DFT results

With r2SCAN meta-GGA, we obtain for Ti5S4 (space group I4/m) a stiffness coefficient c11 of 135 GPa, a stiffness coefficient c12 of 112 GPa, a stiffness coefficient c13 of 56.4 GPa, a stiffness coefficient c33 of 199 GPa, a stiffness coefficient c44 of 68.9 GPa and a stiffness coefficient c66 of 41.8 GPa.
With r2SCAN meta-GGA, we obtain for LaPt2GeSb (space group P21/m) a calculated bandgap of 0.00 eV.
With r2SCAN meta-GGA, we obtain for orthorhombic Ta3FeN6 (space group Amm2) a mean atomic volume of 11.5 Å³/atom.
With r2SCAN meta-GGA, we obtain for orthorhombic PdAgO2 (space group Pmmm) a reflectivity at 450 nm of 21 %, a reflectivity at 550 nm of 24 %, a reflectivity at 633 nm of 34 % and a reflectivity at 650 nm of 36 %.
With r2SCAN meta-GGA, we obtain for hexagonal Al3Hf5C (space group P63/mcm) a ρ of 10.09 g/cm3, a formation energy ΔEcp relative to the most competing phases of 71 meV/atom, a cohesive energy per atom of 6.10 eV per atom and an electronic density of states at the Fermi level N(EF) of 0.67 per eV per atom.
With r2SCAN+rVV10 with HSE06 band edges, we obtain for a Li-on-Cd substitution in rhombohedral CdMgSe2 (space group R3m) (remark: further charges may be stable) a number of unpaired electrons (q = 0) of 1 and a number of unpaired electrons (q = -1) of 0.00.
With r2SCAN meta-GGA, we obtain for ZnB9N (space group R-3m) a formation enthalpy of -0.25 eV per atom.
Calculations on orthorhombic sulfur (S) (space group Pbcn) with r2SCAN+D4 yield a net magnetization of 0.00 μB/atom.